Co-Ni-Al compound Co2NiAl4 in Cm by PBEsol (remark: another spin order may be lower) => total spin moment 0.61 μB per formula unit
CoO(OH) in Fdd2 by r2SCAN => total spin moment 0.00 μB per formula unit
SrPd3O6 in Cmmm by r2SCAN => total spin moment 0.00 μB per formula unit
Fe2NiGa inverse Heusler alloy by r2SCAN => total spin moment 5.31 μB per formula unit